First-principles data

Ti4BiN in Cmcm by DFT (r2SCAN) → N(E_F) with SOC 0.39 per eV per atom
Al2O3 in Pbcn, Dy on Al's site, in the growth that favours it most by r2SCAN with HSE06 band edges → energy of defect formation with the Fermi level at the gap centre 3.01 eV
MnFeGaO4 in Imma, temperature: 300 by Boltzmann equation in the hybrid HSE06 → mean fractional phonon linewidth ⟨Γ/ω⟩ at T = 300 K from HSE06 2.0 %, coherence fraction κ_C/κ_L at 300 K (HSE06, BTE) 3.39 %
Ge3Sn in P-4m2, no. 115, at 300 K by DFT (r2SCAN) → cubic anharmonicity of the forces at classical thermal amplitudes as a percentage of the harmonic term 16, percent of heat-carrying phonon scattering due to four-phonon processes 9, percentage of lattice thermal conductivity from wave-like tunnelling 0.00